Computed values

We ran r2SCAN+rVV10 on Bi<sub>2</sub>SnCs<sub>2</sub> (No. 72) and found that its net magnetic moment is 0.00 μB per formula unit.
When LaNiAcO4 (I4mm) is calculated with r2SCAN+U, the total magnetization per formula unit is 0.00 μ_B.
We ran PBE on GeSi<sub>2</sub>O<sub>6</sub> (No. 43) and found that its total magnetic moment is 0.00 μB/formula unit.
We ran r2SCAN on Ni<sub>20</sub>B<sub>6</sub>Sn<sub>3</sub> (No. 225) (remark: doubtful; other calculations of this phase find no net moment) and found that its total magnetic moment is 0.89 μB per formula unit.
We ran r2SCANh on Al<sub>14</sub>Ga<sub>13</sub>Ge<sub>2</sub>As<sub>27</sub> (No. 146) and found that its total magnetic moment is 0.00 μB/formula unit.
We ran PBE+U on NiLuF<sub>6</sub> (No. 132) (remark: another spin order may be lower) and found that its magnetic moment per formula unit is 3.00 μB.
When GaNiSm (No. 189) is calculated with r2SCAN (remark: 4f moments left out), the magnetic moment is 0.00 μB/formula unit.
We ran HSE06 on Bi<sub>2</sub>BaO<sub>6</sub> (No. 193) and found that its total spin moment is 0.00 μB/formula unit.
We ran r2SCAN on WNF (P3) and found that its net moment is 0.00 μB/formula unit.
We ran r2SCAN on double perovskite Ba2NiMoO6 (Fm-3m) and found that its net magnetic moment is 0.00 μB per formula unit.
We ran PBE on IrLaB (No. 109) and found that its net moment per formula unit is 0.00 μB.
When PdLaKO<sub>3</sub> (No. 71) is calculated with r2SCAN, the net magnetic moment is 0.00 μB/formula unit.
We ran r2SCAN on Ti3Ga (I4/mmm) and found that its net moment is 0.00 μB/formula unit.
When PbGe24Si11O72 (P2) is calculated with r2SCAN, the magnetic moment per formula unit is 0.00 μB.
When TiMoCo (Amm2) is calculated with PBE, the total spin moment is 0.3 μB/formula unit.
We ran PBE on L10 GaMn and found that its magnetic moment per formula unit is 2.51 μB.
When Y<sub>5</sub>C (No. 187) is calculated with r2SCAN, the magnetic moment is 0.5 μB/formula unit.
When FeWO<sub>4</sub> (iron tungstate) (No. 2) is calculated with BLYP (remark: other calculations of this phase find no net moment), the total spin moment is 4.00 μB/formula unit.
When PtRb<sub>2</sub>H<sub>6</sub> (No. 225) is calculated with r2SCAN+rVV10, the magnetic moment is 0.00 μB/formula unit.
We ran PBE on Be8MnZn4 (I4/mmm) (remark: another spin order may be lower) and found that its total magnetic moment is 2.52 μB per formula unit.
We ran r2SCAN on Ir<sub>3</sub>Ba<sub>2</sub>O<sub>8</sub> (No. 12) and found that its magnetic moment is 0.00 μB/formula unit.
We ran r2SCAN on ZnPt<sub>3</sub>Ni<sub>4</sub> (No. 51) and found that its magnetic moment is 3.59 μB per formula unit.
When Bi<sub>4</sub>Au<sub>3</sub>Gd<sub>3</sub> (No. 220) is calculated with r2SCAN, the net magnetic moment is 0.00 μB per formula unit.
When NiFe<sub>4</sub> (No. 166) is calculated with r2SCAN, the net moment is 12.11 μB/formula unit.
When YbBa<sub>15</sub>O<sub>4</sub>F<sub>24</sub> (No. 8) is calculated with PBE0, the total magnetic moment is 0.00 μB/formula unit.
We ran PBEsol on MnAuS<sub>2</sub> (No. 166) and found that its total spin moment is 2.02 μB per formula unit.
When Co<sub>4</sub>Fe<sub>3</sub>Ge (No. 123) is calculated with LAK, the net moment per formula unit is 15.96 μB.
When CrMgRbBr<sub>6</sub> (No. 149) is calculated with r2SCAN (remark: another spin order may be lower), the total magnetic moment is 3.00 μB/formula unit.
We ran r2SCAN on Pd<sub>3</sub>Ca<sub>6</sub>SrO<sub>12</sub> (No. 13) and found that its total spin moment per formula unit is 0.00 μB.
When Rh<sub>2</sub>NaSb (No. 225) is calculated with r2SCAN+rVV10, the net magnetic moment is 0.00 μB per formula unit.
When VC (vanadium carbide) (No. 194) is calculated with PBE, the net magnetic moment is 0.00 μB per formula unit.
When KInBi2 (Imm2) is calculated with PBE, the total spin moment per formula unit is 0.00 μB.